Simulation summary

Compound  Theory  Remark  Result
tetragonal InGaP2(100) [zincblende (110)] on top of cubic Tl2PtCl6(110)  r²SCAN+rVV10  -  work of separation per unit area 0.35 J m-2; minimum interfacial distance 2.09 angstrom; interface dipole potential step ΔV -1.27 eV
tetragonal Sn(100) on top of hexagonal NdGa2(10-12), coincidence cell 4  r²SCAN+rVV10  -  work of separation per unit area 1.80 J m-2; minimum interfacial distance 2.71 angstrom; ΔΦ (film relative to the substrate) 1.35 eV
fcc Ag(110) on top of hexagonal Nb3Se4(10-10)  r²SCAN+rVV10  -  work of separation per unit area 1.17 J m-2; minimum interfacial distance 2.56 angstrom; ΔΦ (film relative to the substrate) 0.634 eV
cubic LaPb3(111) on top of orthorhombic Cu2GeTe3(101)  r²SCAN+rVV10  -  work of separation per unit area 1.08 J m-2; minimum interfacial distance 2.68 angstrom; ΔΦ (film relative to the substrate) -1.04 eV
L-Mg2NF(101) on top of orthorhombic OsAs2(001)  r²SCAN+rVV10  -  work of separation per unit area 1.33 J m-2; minimum interfacial distance 1.96 angstrom; interface dipole potential step ΔV -2.53 eV
hexagonal Sr(0001) on top of cubic ScAl3(111)  r²SCAN+rVV10  -  work of separation per unit area 1.54 J m-2; minimum interfacial distance 3.13 angstrom; ΔΦ (film relative to the substrate) -1.65 eV
CaWO4(112) covered by Tl(0001)  r²SCAN+rVV10  this method failed a lab check: a work of adhesion's change between two substrates  interface separation energy 0.38 J m-2; adhesion work (no more than twice the surface energy of the metal) 0.38 J m-2; wetting angle θ 101 deg
trigonal Li2ZrF6(10-10) on top of TiO2(100) [P4_2/mnm]  r²SCAN+rVV10  -  work of separation per unit area 0.309 J m-2; minimum interfacial distance 1.98 angstrom; interface dipole potential step ΔV -0.101 eV
Ni(001) on CaF2(111) (fluorite structure)  r²SCAN+rVV10  this method failed a lab check: a work of adhesion's change between two substrates  interface separation energy 0.610 J m-2; adhesion work (no more than twice the surface energy of the metal) 0.609 J m-2; wetting angle θ 142 deg
tetragonal HfO2(100) on top of monoclinic YTaO4(001)  r²SCAN+rVV10  -  work of separation per unit area 2.08 J m-2; minimum interfacial distance 1.91 angstrom; interface dipole potential step ΔV -1.15 eV
bcc Ta(100) on top of cubic HfN(100)  r²SCAN+rVV10  -  work of separation per unit area 5.00 J m-2; minimum interfacial distance 2.21 angstrom; ΔΦ (film relative to the substrate) 2.08 eV
orthorhombic Gd3NbO7(100) on top of cubic InAs(110)  r²SCAN+rVV10  -  work of separation per unit area 1.03 J m-2; minimum interfacial distance 2.06 angstrom
orthorhombic FeAl3Si2(100) on top of δ-NbN(100)  r²SCAN+rVV10  -  work of separation per unit area 1.83 J m-2; minimum interfacial distance 1.92 angstrom; ΔΦ (film relative to the substrate) 1.62 eV
fcc Cu(111) on top of orthorhombic SnS(100)  r²SCAN+rVV10  this method failed a lab check: work of separation  work of separation per unit area 1.10 J m-2
tetragonal BaZrN2(001) on top of orthorhombic PdSe2(001)  r²SCAN+rVV10  -  work of separation per unit area 0.65 J m-2; minimum interfacial distance 3.31 angstrom; interface dipole potential step ΔV -2.35 eV
trigonal SrMg2Sb2(0001) on top of tetragonal PbClF(001)  r²SCAN+rVV10  -  work of separation per unit area 0.48 J m-2; minimum interfacial distance 2.51 angstrom; interface dipole potential step ΔV -0.15 eV